DFT results

With HSE06+D3, we obtain for NbSe$_2$I$_2$ (P$\bar{1}$, triclinic) a volume of the conventional unit cell of 279.7 Å³ and a number of formula units Z of 2.
Calculations on MnCu2B4 (Immm) with r2SCAN+rVV10 (remark: doubtful) yield a unit cell volume (14 atoms) of 119.4 Å³ and a volume per atom of 8.527 Å³.
Calculations on NbVMo$_2$Se$_6$Te$_2$ (Imm2, orthorhombic) with rev-vdW-DF2 yield a cell volume of 528.7 Å³ and a number of atoms in the cell of 24.
Calculations on BaIBr (Pnma) with r2SCAN+rVV10 yield a unit cell volume (12 atoms) of 442.7 Å³.
Calculations on Sc$_3$MnNi$_2$ (P4/mmm, tetragonal) with MACE-MPA-0 (machine-learned potential) yield a volume of the conventional unit cell of 98.25 Å³ and a number of formula units Z of 1.
Calculations on Cu4CrS4 (I-42m) with r2SCAN yield a unit cell volume (Z = 2) of 303.1 Å³.
With r2SCAN, we obtain for NaGdCr$_2$O$_8$ (I$\bar{4}$m2, tetragonal) a unit cell volume of 323.3 Å³ and a number of formula units Z of 2.
With r2SCAN, we obtain for CaBe$_2$Sb$_2$ (P$\bar{3}$m1, trigonal) a conventional cell volume of 111.0 Å³, a number of atoms in the cell of 5 and a volume per atom of 22.19 Å³.
With PBEsol, we obtain for Ca$_2$MgTe$_2$S (Immm, orthorhombic) a volume of the unit cell of 321.1 Å³, a number of formula units Z of 2 and a volume per atom of 26.76 Å³.
Calculations on TaSiC$_2$ (Pmm2, orthorhombic) with LDA yield a cell volume (Z = 1) of 44.95 Å³.
Calculations on scheelite-type BaMoO4 (I41/a) with r2SCAN yield a volume of the unit cell (24 atoms) of 402.5 Å³.
Calculations on TlCu2SnCl8 (P-1) with r2SCAN+U+rVV10 yield a unit cell volume (12 atoms) of 305.2 Å³ and a volume per atom of 25.43 Å³.
Calculations on In4Ga2SbAs5 (C2) with PBE+D3(BJ) yield a conventional cell volume (Z = 2) of 667.8 Å³ and a volume per atom of 27.82 Å³.
With r2SCAN, we obtain for Y3Cu2Sn4 (C2/m) a volume of the conventional unit cell (18 atoms) of 416.9 Å³.
Calculations on MgMnO$_3$ (C2/m, monoclinic) with HSE06 yield a unit cell volume of 831.2 Å³ and a number of atoms in the cell of 80.
Calculations on ordered MgTe$_{0.25}$Se$_{0.75}$ (R3m, rhombohedral) with PBE yield a unit-cell volume (hexagonal axes) of 688.6 Å³ and a number of atoms in the cell of 24.